crystal; symmetry; theory; result
FeO2; Fd-3m; PBE; cell volume (Z = 16) 509.4 Å³
Al23VTe13S23; P1; r²SCAN; "unit-cell volume (60 atoms) 1575 Å³; volume per atom 26.25 Å³"